Calculated properties

According to PBEsol, tetragonal B7N5As2 [I-4m2] has a conventional cell volume of 217.3 Å³, a number of formula units Z of 2 and a volume per atom of 7.761 Å³.

According to r²SCAN+U, eskolaite (chromia) has a conventional cell volume (hexagonal axes) of 291.3 Å³, a number of atoms in the cell of 30 and a volume per atom of 9.710 Å³.

According to r²SCAN+U, MoO3 [Pmc21] has a conventional cell volume (32 atoms) of 434.2 Å³.

At the PET-OMat-S (machine-learned potential) level, tetragonal Ni4Zn3 [I4/mmm] shows a conventional cell volume (14 atoms) of 168.2 Å³.